DFT results

| Formula | Space group | System | Functional | Remark | Result |
|---|---|---|---|---|---|
| AgCuHgGeSe4 | I-4 | holes | r²SCAN+SOC | The undoped crystal's own electrons and holes change the coefficient by 10 μV/K or more up to 10¹⁹ per cm³ at 300 K, up to 10²⁰ at 600 K and up to 10²⁰ at 900 K, and the second set's often at heavier doping and lower temperature too. Those values, of which some even have their sign reversed, hang on the gap, and on giving electrons and holes the same relaxation time. r2SCAN can close a real gap | Seebeck coefficient at 900 K (doping 1e+18 per cm³) -69 μV/K; Seebeck coefficient at 900 K (doping 1e+19 per cm³) -44 μV/K; Seebeck coefficient at 900 K (doping 1e+20 per cm³) 165 μV/K; Seebeck coefficient at 900 K (doping 1e+21 per cm³) 154 μV/K |
| Ru2B3 | P63/mmc | electrons | r²SCAN+SOC | The undoped crystal's own electrons and holes change the coefficient by 10 μV/K or more up to 10²¹ per cm³ at 300 K, up to 10²¹ at 600 K and up to 10²¹ at 900 K, and the second set's often at heavier doping and lower temperature too. Those values, of which some even have their sign reversed, hang on the overlap, and on giving electrons and holes the same relaxation time. r2SCAN can close a real gap | Seebeck coefficient at 900 K (doping 1e+21 per cm³) 5 μV/K |